1. Mg5AgGa6 (space group Immm): r2SCAN meta-GGA volume of the conventional unit cell (Z = 2) 434.6 Å³